Calculated properties

cubic ZrIrCu4 intermetallic (F-43m, no. 216) / DFT (r2SCAN) / ε′(633 nm) 9.2 / imaginary permittivity ε″ at 633 nm 18
FeSb2F8 (P-1) / r2SCAN+U+rVV10 / Fe-projected mean phonon frequency 209 cm^-1 / Sb-projected mean phonon frequency 159 cm^-1 / F-projected mean phonon frequency 267 cm^-1
Co2HfZr2S8 (C2/m) / PET-OMat-S (machine-learned potential) / enthalpy of formation -1.08 eV per atom
alpha-V5As3, (100) surface plane, top layer V, then As / DFT (r2SCAN) / surface formation energy 1.52 J/m²
a-Al0.88Si0.12O1.213N0.231 / r2SCAN+rVV10 (remark: a learned potential made the glass) / specific mass 3.05 g cm⁻³
rhombohedral CoCO3 (R-3c, no. 167) / PBE0 (remark: in its own antiferromagnetic order) / magnetic moment 0.00 Bohr magnetons per atom
monoclinic Ni8RhPt2 intermetallic (C2/m, no. 12) / DFT (r2SCAN) / absolute local spin moment on Ni including SOC 0.89 μ_B / absolute local spin moment on Rh including SOC 0.90 μ_B / absolute local spin moment on Pt including SOC 0.36 μ_B / total m_s (with SOC) 8.14 μB per formula unit
Bi2MgTiO6 (P21/c) / r2SCAN shifted to the HSE06 gap / E_onset (direct absorption, α = 1/μm) 3.75 eV / theoretical energy difference ΔE (absorption onset minus band gap) 0.36 eV / E_onset (direct absorption, α = 10/μm) 3.93 eV / coefficient of direct absorption for 589 nm light 0.00 per μm / maximum theoretical PV efficiency for a 0.5-micrometer-thick absorber (direct absorption only) 0.6 %
monoclinic NaAlSi3O8 (Pc, no. 7) / DFT (r2SCAN) / minimum Si–O interatomic distance 1.58 angstrom / minimum Al–O interatomic distance 1.73 angstrom / minimum Na–O interatomic distance 2.32 angstrom
monoclinic molybdenum telluride Mo4Te3 (P2_1/m, no. 11) / r2SCAN+rVV10 / volumetric mass density 7.29 g cm⁻³ / formation energy ΔE_cp relative to the most competing phases 64 meV/atom / atomisation energy per atom 4.66 eV per atom / N(E_F) 0.41 per eV per atom
orthorhombic Ba2Pb intermetallic (Pnma, no. 62) / r2SCAN+SOC (remark: The undoped crystal's own electrons and holes change the coefficient by 10 μV/K or more up to 10¹⁸ per cm³ at 300 K, up to 10¹⁹ at 600 K and up to 10²⁰ at 900 K, and the second set's often at heavier doping and lower temperature too. Those values, of which some even have their sign reversed, hang on the gap, and on giving electrons and holes the same relaxation time. r2SCAN usually makes a gap too narrow) / relaxation-time-normalized electrical conductivity of the undoped crystal parallel to the a axis at 300 K 0.027 ×10¹⁸ per Ω m s / relaxation-time-normalized electrical conductivity of the undoped crystal parallel to the a axis at 600 K 0.37 ×10¹⁸ per Ω m s / relaxation-time-normalized electrical conductivity of the undoped crystal parallel to the a axis at 900 K 1.3 ×10¹⁸ per Ω m s / relaxation-time-normalized electrical conductivity of the undoped crystal parallel to the b axis at 300 K 0.11 ×10¹⁸ per Ω m s / relaxation-time-normalized electrical conductivity of the undoped crystal parallel to the b axis at 600 K 1.3 ×10¹⁸ per Ω m s / relaxation-time-normalized electrical conductivity of the undoped crystal parallel to the b axis at 900 K 3.4 ×10¹⁸ per Ω m s
rhombohedral cobalt gold oxide CoAuO2 (R-3m, no. 166) / r2SCAN+U / basal-plane hole effective mass 0.41 m_e / m_h* along c 2.9 m_e